When Os4CaSb12 skutterudite is calculated with a learned potential, quasi-harmonic to first order, at constant pressure, on a structure that the potential relaxed and DFT didn't, the heat capacity at constant pressure at 300 K by a learned potential is 413 J/(mol K).

When Cs2ZrI6 [Fm-3m] (element: Cs) is calculated with PBEsol, harmonic, the ω_upper/ω_lower for the first phonon band gap (PBEsol, 1 if none) is 1.4, the PBEsol zero-point energy is 12.7 meV/atom, the phonon entropy at 298 K calculated with the PBEsol functional is 531.0 J/(mol K), the PBEsol harmonic phonon heat capacity C_V at 298 K is 221.4 J/(mol K), the mean vibration frequency ⟨ω⟩ of cesium atoms with the PBEsol functional is 35 cm^-1 and the one-dimensional root mean square displacement of cesium atoms at 298 K (PBEsol) is 0.237 Å.

We ran PET-OMAD-S (machine-learned potential) on Mo3Ag [Pm-3m, No. 221] and found that its softest optical mode frequency at q = 0 (negative if unstable) is 133.8 cm^-1, its isotropically averaged linear thermal expansion coefficient (TEC) at room temperature is 10.13 10⁻⁶/K, its Grüneisen parameter at room temperature is 2.755, its heat capacity C_p at room temperature is 96.68 J/(mol K) and its 298.15 K entropy is 133.00 J/(mol K).

We ran a learned potential, quasi-harmonic to first order, at constant pressure, on a structure that the potential relaxed and DFT didn't on PdLuAs [P6_3/mmc, No. 194] and found that its heat capacity at constant pressure at 300 K by a learned potential is 73.5 J/(mol K).

We ran a learned potential, harmonic, at constant volume, on a structure that the potential relaxed and DFT didn't on MgLi2H4 [I4/mmm, No. 139] and found that its harmonic phonon heat capacity at 298 K calculated with a machine-learned potential is 89.6 J/(mol K).

We ran PBEsol on HgCd2S3 [P3m1, No. 156] and found that its softest optical mode frequency at q = 0 (negative if unstable) is 28.31 cm^-1, its isotropically averaged linear thermal expansion coefficient (TEC) at room temperature is 2.849 10⁻⁶/K, its Grüneisen parameter at room temperature is 0.339, its heat capacity C_p at room temperature is 139.62 J/(mol K) and its 298.15 K entropy is 232.98 J/(mol K).

We ran PET-MAD, quasi-harmonic to first order, at constant pressure, on a structure that the potential relaxed and DFT didn't on IrThB2 [Pnma, No. 62] and found that its heat capacity at constant pressure at 300 K by a learned potential is 82.4 J/(mol K).

We ran PBEsol on fluorite-type VH2 and found that its softest optical mode frequency at q = 0 (negative if unstable) is 1210 cm^-1, its isotropically averaged linear thermal expansion coefficient (TEC) at room temperature is 4.886 10⁻⁶/K, its Grüneisen parameter at room temperature is 1.124, its heat capacity C_p at room temperature is 27.174 J/(mol K) and its 298.15 K entropy is 26.856 J/(mol K).